DFT results

Q: What does r²SCAN give for La2Co2Al [C2/c]?
A: The shear modulus is 18.4 GPa, the Young's modulus is 50.0 GPa, the Poisson ratio is 0.36, the density is 6.73 g/cm³, the hydrostatic bulk modulus is 58.8 GPa and the universal anisotropy index is 0.65.

Q: What does r²SCAN give for Zr2Cu5Zn12 [R-3m, No. 166]?
A: The shear modulus is 62.3 GPa, the Young's modulus is 160 GPa, the Poisson ratio is 0.28, the density is 7.99 g/cm³, the hydrostatic bulk modulus is 123 GPa and the universal anisotropy index is 0.08.

Task: estimate the r²SCAN result for BeGeP2 [I-42d, No. 122].
Answer: shear modulus 70.9 GPa, Young's modulus 169 GPa, Poisson ratio 0.19, density 3.41 g/cm³, hydrostatic bulk modulus 91.1 GPa and universal anisotropy index 0.26

Q: What does r²SCAN give for Cr9CoB6 [I4/m, No. 87]?
A: The shear modulus is 193 GPa, the Young's modulus is 441 GPa, the Poisson ratio is 0.14, the density is 6.72 g/cm³, the hydrostatic bulk modulus is 206 GPa and the universal anisotropy index is 0.10.

Q: What does r²SCAN give for TaNb5 [Cmmm, No. 65]?
A: The shear modulus is 32.1 GPa, the Young's modulus is 90.8 GPa, the Poisson ratio is 0.42, the density is 9.91 g/cm³, the hydrostatic bulk modulus is 179 GPa and the universal anisotropy index is 1.4.

Task: estimate the r2SCAN+U result for NiU3O10 [P-1, No. 2].
Answer: shear modulus 50.7 GPa, Young's modulus 132 GPa, Poisson ratio 0.30, density 7.69 g/cm³, hydrostatic bulk modulus 105 GPa and universal anisotropy index 2.4

Task: estimate the r²SCAN result for Sr3Al2Si3O12 [Ia-3d, No. 230].
Answer: shear modulus 96 GPa and Young's modulus 240 GPa

Task: estimate the r²SCAN result for CsNi2Si2 [I4/mmm, No. 139].
Answer: shear modulus 12 GPa and Young's modulus 32 GPa